We ran r2SCAN+rVV10 on Rb2CaCuCl5 in Cmc2_1, #36 and found that its conduction-band effective mass along a is 0.34 m0, its electron effective mass m_e* along the c direction is 0.48 m0 and its effective electron mass in the b direction is 0.59 m0.
We ran r2SCAN+rVV10 on Pm-3m LuMg (110)/P-3m1 BaMg2Sb2 (0001) and found that its closest atomic contact across the interface is 2.83 angstrom and its interface dipole potential step ΔV is 0.73 eV.
When Sr3Ca3Ag4 in Amm2, #38 is calculated with DFT-r2SCAN, the spectral reflectance R(λ) at 450 nm is 63 %, the spectral reflectance R(λ) at 550 nm is 65 %, the spectral reflectance R(λ) at 633 nm is 71 % and the spectral reflectance R(λ) at 650 nm is 73 %.
We ran r2SCAN+rVV10 on Tl5I4Cl in I4, #79 and found that its energy above the convex hull is 34 meV per atom, its E_coh is 2.68 eV atom⁻¹, its crystal density is 6.54 g/cc and its formation energy per atom including spin-orbit coupling is -0.704 eV atom⁻¹.
We ran DFT-r2SCAN on CrNiPt6 in P4/mmm and found that its bare plasma frequency ω_pl is 5.64 eV, its root-mean-square Fermi velocity is 3.62 ×10⁵ m/s, its ρ_0 × λ is 6.05 ×10⁻¹⁶ Ω m², its ω_p,min is 5.56 eV, its maximum plasma frequency is 5.68 eV and its resistivity–mean free path product along the best axis is 6.00 ×10⁻¹⁶ Ω m².
When Fm-3m aluminum (100)/Pm-3m potassium tantalate (100) is calculated with r2SCAN+rVV10, the closest atomic contact across the interface is 1.80 angstrom and the interface dipole potential step ΔV is 2.36 eV.
When NaCl-type thorium mononitride (wavelength: 633, thickness: 10) is calculated with DFT-r2SCAN, the reflectance difference between polarizations at 633 nm is 0 points.
When Mg5S2Te3 in I-4m2 (+3.6% shear strain between [110] and [001]) is calculated with DFT-r2SCAN, the average nearest-neighbor distance ⟨d_NN⟩ is 2.628 angstrom, the shortest Mg nearest-neighbour distance is 2.485 angstrom and the distance from magnesium to the furthest atom in its first coordination sphere is 2.785 angstrom.